Calculated properties

Compound; Space group; Theory; Result
CrNi₂Ir; Pmm2, No. 25; r²SCAN; unsigned on-site spin magnetic moment (Cr, w/ SOC) 2.20 Bohr magnetons
W₂Fe₃Si; P6₃/mmc, No. 194; r²SCAN; "unsigned on-site spin magnetic moment (Fe, w/ SOC) 2.45 Bohr magnetons; net spin magnetic moment including spin–orbit interaction 7.37 μB per formula unit"
Nb₆HI₁₁; Pccn, No. 56; r2SCAN+rVV10; unsigned on-site spin magnetic moment (Nb, w/ SOC) 0.31 Bohr magnetons
CeAuAl; Pnma, No. 62; r²SCAN; "unsigned on-site spin magnetic moment (Ce, w/ SOC) 0.97 Bohr magnetons; net spin magnetic moment including spin–orbit interaction 1.15 μB per formula unit"
Li2FeWO6; P1; r2SCAN+U; unsigned on-site spin magnetic moment (Fe, w/ SOC) 3.34 Bohr magnetons
U₂H₂Br₃Cl; P3m1, No. 156; r2SCAN+rVV10; unsigned on-site spin magnetic moment (U, w/ SOC) 2.19 Bohr magnetons
Cs3Rb3VI8; R-3m; r2SCAN+U+rVV10; "unsigned on-site spin magnetic moment (V, w/ SOC) 2.75 Bohr magnetons; net spin magnetic moment including spin–orbit interaction 3.00 μB per formula unit"
Cs₃PtO₄; I4/mmm, No. 139; r²SCAN; "unsigned on-site spin magnetic moment (Pt, w/ SOC) 0.81 Bohr magnetons; unsigned on-site spin magnetic moment (O, w/ SOC) 0.38 Bohr magnetons"
Co₂PdPt₂; C2/m, No. 12; r²SCAN; "unsigned on-site spin magnetic moment (Co, w/ SOC) 2.21 Bohr magnetons; unsigned on-site spin magnetic moment (Pd, w/ SOC) 0.27 Bohr magnetons; unsigned on-site spin magnetic moment (Pt, w/ SOC) 0.39 Bohr magnetons; net spin magnetic moment including spin–orbit interaction 5.20 μB per formula unit"
EuTa₂O₆; P4/mmm, No. 123; r²SCAN; unsigned on-site spin magnetic moment (Eu, w/ SOC) 6.63 Bohr magnetons
Gd₂GaSbO₇; Imma, No. 74; r²SCAN; unsigned on-site spin magnetic moment (Gd, w/ SOC) 6.80 Bohr magnetons
LiAgPuBr₆; P3̄1c, No. 163; r2SCAN+rVV10; "unsigned on-site spin magnetic moment (Pu, w/ SOC) 3.85 Bohr magnetons; net spin magnetic moment including spin–orbit interaction 3.87 μB per formula unit"